Calculations on tetragonal Ti₂TaVN₂ [P4mm, No. 99] (-1.5% biaxial strain in the (100) plane) with MS1 yield a reflectivity at 589 nm of 54.36 %, a n(589 nm) of 2.804, an extinction coefficient at 589 nm of 3.179, a n(193 nm) of 1.692 and an extinction coefficient at 193 nm of 2.366. Calculations on rhombohedral Pt₂Mg₃Ag₃ [R3̄m, No. 166] (1 + 1 superlattice) with TM yield a reflectivity at 589 nm of 60.18 %, a n(589 nm) of 2.087, an extinction coefficient at 589 nm of 3.381, a n(193 nm) of 1.080 and an extinction coefficient at 193 nm of 1.459. With HSE06+BSE, we obtain for RbAlS2 [C2/c] a reflectivity at 589 nm of 11.77 % and a n(589 nm) of 2.045. With r²SCAN, we obtain for trigonal Ga₃Al₃N₄As₂ [P3m1, No. 156] (remark: doubtful) a reflectivity at 589 nm of 15.89 %, a n(589 nm) of 2.310 and an extinction coefficient at 589 nm of 0.172. Calculations on rhombohedral Al₂Mo₅ [R3̄m, No. 166] with r²SCAN yield a reflectivity at 589 nm of 54.44 %, a n(589 nm) of 3.913, an extinction coefficient at 589 nm of 3.196, a n(193 nm) of 1.119 and an extinction coefficient at 193 nm of 2.503. With GGA-PBEsol, we obtain for AlTa4W5 [P4/mmm] a reflectivity at 589 nm of 58.99 %, a n(589 nm) of 2.945, an extinction coefficient at 589 nm of 3.628, a n(193 nm) of 1.529 and an extinction coefficient at 193 nm of 3.177. Calculations on MgCuSTe [P4/mmm] (at 3 GPa) with MS-B86bl (remark: doubtful) yield a reflectivity at 589 nm of 14.46 %. Calculations on monoclinic In₆N₂P₃Sb [Pm, No. 6] with OFR2 yield a reflectivity at 589 nm of 30.72 %, a n(589 nm) of 3.171, an extinction coefficient at 589 nm of 0.955, a n(193 nm) of 1.405 and an extinction coefficient at 193 nm of 2.361. With r²SCAN, we obtain for cubic Zr₄Cu₃AuIn₄ [P4̄3m, No. 215] a reflectivity at 589 nm of 49.70 %, a n(589 nm) of 4.072, an extinction coefficient at 589 nm of 2.580, a n(193 nm) of 1.412 and an extinction coefficient at 193 nm of 2.376. With HSE, we obtain for tetragonal Mg₇MnO₈ [P4/mmm, No. 123] (-0.5% uniaxial strain along [110]) a reflectivity at 589 nm of 6.146 %, a n(589 nm) of 1.659, an extinction coefficient at 589 nm of 0.000, a n(193 nm) of 1.878 and an extinction coefficient at 193 nm of 0.033. With HSE06+BSE, we obtain for monoclinic Pb₂Hf₂ZrO₈ [C2/m, No. 12] (at 20 GPa) a reflectivity at 589 nm of 17.18 % and a n(589 nm) of 2.416. Calculations on tetragonal Ti₂Co₈Zn₃InGa₂ [I4/mmm, No. 139] with GGA-PBEsol yield a reflectivity at 589 nm of 57.12 %, a n(589 nm) of 3.482, an extinction coefficient at 589 nm of 3.520, a n(193 nm) of 1.786 and an extinction coefficient at 193 nm of 2.032.